## pyrite-type CdS2
r2SCAN+rVV10 results
cell volume V: 251.6 Å³
number of formula units Z: 4

## MgB2C2 in P-3m1
r2SCAN results
cell volume V (5 atoms): 36.80 Å³
volume per atom: 7.359 Å³